DFT results

DFT (PBEsol) run on YLa3C (No. 221) finished: unit-cell volume (5 atoms) = 144.3 Å³
DFT (PBE) run on Co4Mn4Si3Ge (No. 6) finished: unit-cell volume (12 atoms) = 146.4 Å³
DFT (r2SCAN) run on Pt3CuO4 (No. 47) finished: cell volume = 99.20 Å³, number of formula units Z = 1, volume per atom = 12.40 Å³
TM run on K2NaBr3 (No. 139) finished: conventional cell volume = 383.8 Å³, number of formula units Z = 2, volume per atom = 31.98 Å³
hybrid DFT (HSE06) run on CoNiGe2 (P21/m) finished: volume of the unit cell (8 atoms) = 100.4 Å³
DFT (PBEsol) run on KLi2CuS2 (P-6m2) finished: volume of the conventional unit cell = 105.8 Å³, number of formula units Z = 1, volume per atom = 17.64 Å³
DFT (r2SCAN) run on CuMn2Re7 (No. 187) finished: unit cell volume = 144.3 Å³, number of atoms in the cell = 10, volume per atom = 14.43 Å³
DFT (PBEsol) run on SrBaPCl (No. 160) finished: volume of the conventional unit cell (hexagonal axes, Z = 3) = 377.3 Å³
SG4 run on alpha′-Ag3In (Pm-3m) finished: volume of the conventional unit cell (4 atoms) = 70.90 Å³
DFT (r2SCAN) run on Gd2LuAlS6 (P21/c) finished: conventional cell volume = 423.6 Å³, number of atoms in the cell = 20
SevenNet-0 (machine-learned potential) run on Ba2LaRuO6 (R-3) finished: cell volume V (hexagonal axes) = 484.1 Å³, number of atoms in the cell = 30
DFT (PBEsol) run on Zr3HfSb2P2 (No. 156) finished: cell volume = 163.7 Å³, number of formula units Z = 1